Simulation summary

## wolframite-type O4ScTa
GGA-PBEsol results
unit-cell volume: 139.2 Å³
number of atoms in the cell: 12

## BaCaGe2O6 (P4/mmm)
GGA-PBEsol results
unit-cell volume (10 atoms): 112.7 Å³

## CsSeTeY (R3m, rhombohedral)
r2SCAN+rVV10 results
conventional cell volume (hexagonal axes, Z = 3): 424.2 Å³
volume per atom: 35.35 Å³

## CsICl2 (R-3m)
r2SCAN meta-GGA results
cell volume V (hexagonal axes): 435.2 Å³
number of formula units Z: 3

## LaS3Y (P3m1, trigonal)
GGA-PBEsol results
unit cell volume (Z = 1): 120.1 Å³

## B2W (Imma, orthorhombic)
GGA-PBE results
unit-cell volume: 106.7 Å³
number of formula units Z: 4

## Au3NbSSe2Te (Cm, monoclinic)
r2SCAN meta-GGA results
unit cell volume (Z = 2): 446.6 Å³
volume per atom: 27.91 Å³

## GaInN2 (P4/nmm)
PET-OMAD-S (machine-learned potential) results
volume of the unit cell: 89.18 Å³
number of atoms in the cell: 8